Fe2NiIr (Cmmm) / DFT (r2SCAN) / N(E_F) with SOC: 0.62 per eV per atom / cohesive energy E_c including the spin-orbit interaction: 5.14 eV atom⁻¹
hexagonal Sn2In3AuCa3 (P-62m, #189) / DFT (r2SCAN) / N(E_F) with SOC: 0.19 per eV per atom
InSnSe3 (P-1) / r2SCAN+rVV10 / N(E_F) with SOC: 0.24 per eV per atom
orthorhombic ZnPtRuSc (Pmmm, #47) / DFT (r2SCAN) / N(E_F) with SOC: 0.41 per eV per atom / cohesive energy E_c including the spin-orbit interaction: 4.87 eV atom⁻¹
Rh3IrAl4 (Pmmm) / DFT (r2SCAN) / N(E_F) with SOC: 0.24 per eV per atom / cohesive energy E_c including the spin-orbit interaction: 5.69 eV atom⁻¹
rhombohedral GaV3Hf2 (R-3m, #166) / DFT (r2SCAN) / N(E_F) with SOC: 1.09 per eV per atom
monoclinic HgAgBr4 (C2/m, #12) / r2SCAN+rVV10 / N(E_F) with SOC: 0.40 per eV per atom
tetragonal Pt9Pd2Fe (P4/mmm, #123) / DFT (r2SCAN) / N(E_F) with SOC: 1.14 per eV per atom
MoRhPt (Imm2) / DFT (r2SCAN) / N(E_F) with SOC: 0.61 per eV per atom
tetragonal Pt2CoCr (I4/mmm, #139) / DFT (r2SCAN) / N(E_F) with SOC: 0.88 per eV per atom / cohesive energy E_c including the spin-orbit interaction: 4.86 eV atom⁻¹
orthorhombic PtCa3 (Cmcm, #63) / r2SCAN+rVV10 / N(E_F) with SOC: 0.44 per eV per atom / cohesive energy E_c including the spin-orbit interaction: 3.64 eV atom⁻¹
HfAu4 (I4/m) / DFT (r2SCAN) / N(E_F) with SOC: 0.21 per eV per atom
orthorhombic SnCrTe4 (Imma, #74) / r2SCAN+rVV10 / N(E_F) with SOC: 0.42 per eV per atom
tetragonal PuLiAsO (P4/nmm, #129) / DFT (r2SCAN) / N(E_F) with SOC: 0.43 per eV per atom
orthorhombic ordered AgTe0.5Se1.5 (Immm, #71) / DFT (r2SCAN) / N(E_F) with SOC: 0.26 per eV per atom
tetragonal Pb3Au (I-42m, #121) / DFT (r2SCAN) / N(E_F) with SOC: 0.45 per eV per atom